Simulation summary

Formula & Symmetry & System & Method & Remark & Result \\
\hline
La₃Se₄ & No. 166 & - & rVV10 & - & density of states within about 0.2 eV of the Fermi level 0.365 states/eV per atom; shear modulus (Hill average) 12.83 GPa; Young's modulus (Hill average) 34.29 GPa; elastic constant C11 72.59 GPa; elastic constant C12 26.38 GPa; elastic constant C13 22.25 GPa \\
CaYCu2Ge2 & P-3m1 & (11-20) surface, 4.2 Å film & HSE06 & - & density of states within about 0.2 eV of the Fermi level 0.351 states/eV per atom \\
RhAl₂In & No. 119 & - & HSE06 & - & density of states within about 0.2 eV of the Fermi level 0.435 states/eV per atom; mean Fermi velocity 4.473 10⁵ m/s \\
V₅Se₂S₂ & No. 12 & biaxially strained by +3.6% in the (001) plane & r²SCAN & - & density of states within about 0.2 eV of the Fermi level 0.687 states/eV per atom; energy relative to the unstrained cell 26.64 meV/atom; mean in-plane stress, positive in tension 7.268 GPa \\
beta1-Ni₃Si & - & - & BEEF-vdW & - & density of states within about 0.2 eV of the Fermi level 0.597 states/eV per atom; mean Fermi velocity 1.428 10⁵ m/s \\
Nb8W & I4/mmm & - & HSE06 & - & density of states within about 0.2 eV of the Fermi level 1.075 states/eV per atom \\
Ti₂RuAl₂ & No. 160 & - & r²SCAN & - & density of states within about 0.2 eV of the Fermi level 0.653 states/eV per atom \\
NiAuSn & I4/mmm & -0.75% uniaxial strain along [100] & LDA (VWN) & - & density of states within about 0.2 eV of the Fermi level 0.664 states/eV per atom \\
CuAl & No. 191 & - & HSE06 & - & density of states within about 0.2 eV of the Fermi level 0.260 states/eV per atom \\
MoCuAl & No. 69 & lattice fixed to that of RuCuAl & optPBE-vdW & - & density of states within about 0.2 eV of the Fermi level 0.538 states/eV per atom \\
Ta₃Pt & No. 65 & at a pressure of 8 GPa & r2SCAN+rVV10 & - & density of states within about 0.2 eV of the Fermi level 0.892 states/eV per atom; mean Fermi velocity 4.207 10⁵ m/s \\
IrFe₅ & No. 12 & - & r2SCAN-L & - & density of states within about 0.2 eV of the Fermi level 1.534 states/eV per atom \\
In₃BN₂P₂ & No. 156 & - & TM & - & density of states within about 0.2 eV of the Fermi level 0.104 states/eV per atom \\
Ba3La & Pm-3m & - & LDA & doubtful & density of states within about 0.2 eV of the Fermi level 1.506 states/eV per atom \\
Co₂AuCu₂In & No. 156 & - & GGA-PBEsol & - & density of states within about 0.2 eV of the Fermi level 1.036 states/eV per atom; spin polarisation near the Fermi level -62.55 %; largest spin moment on one atom 1.173 μB \\
Zn₂Al₇ & No. 162 & - & MS-B86bl & doubtful & density of states within about 0.2 eV of the Fermi level 0.355 states/eV per atom \\